Calculated properties

With r2SCAN+rVV10, we obtain for a (001)-oriented monoclinic Ag₂HgSnTeS₃ surface (Cm) a surface energy of 0.37 J m-2.
Calculations on the (302̄) facet of monoclinic scandium titanium silicide (Sc₂Ti₃Si₄) (P2₁/c) with DFT-r2SCAN yield a surface energy of 1.96 J m-2.
With EAM (force field), we obtain for a (001)-oriented orthorhombic intermetallic TaPt₂ surface (Pnma) (film 12.8 angstroms in thickness) a surface energy of 2.25 J m-2.
Calculations on the (1-10) surface of NaP15 (P-1) (ending in half a plane of P over 2 P, 2 P, P, half a plane of P and 2 P) with r2SCAN+rVV10 yield a surface energy of 0.23 J m-2.
With r2SCAN+rVV10, we obtain for a (001)-oriented orthorhombic K₂Na(CO₃)(HCO₃)·2H₂O surface (Pnma) (terminated by H over 2 O) a surface energy of 0.49 J m-2.
With DFT-r2SCAN, we obtain for a (0001)-oriented rhombohedral intermetallic Pt₉Ag₁₇Al surface (R3m) a surface energy of 1.02 J m-2.
Calculations on the (0001) facet of trigonal hafnium oxide (Hf₄O) (P3̄m1) with DFT-PBEsol yield a surface energy of 1.08 J m-2.
Calculations on a (101)-oriented weberite-type La₃TaO₇ surface (Cmcm) (terminated by half a plane of O over O and O) with DFT-r2SCAN yield a surface energy of 0.89 J m-2.
With DFT-r2SCAN, we obtain for a (101)-oriented tetragonal intermetallic Y₃ScAl₄ surface (P4/mmm) (terminated by half a plane of Sc over Al) a surface energy of 1.45 J m-2.
With DFT-r2SCAN, we obtain for a (103)-oriented tetragonal intermetallic Ta₃Os₂ surface (I4/mmm) a surface energy of 2.64 J m-2.
With DFT-r2SCAN, we obtain for the (001) surface of KNaRu2O6 (P4/mmm) (remark: may be polar) a surface energy of 0.91 J m-2.
Calculations on a (110)-oriented monoclinic intermetallic Ir₂Ga₅ surface (C2/c) with DFT-r2SCAN yield a surface energy of 1.11 J m-2.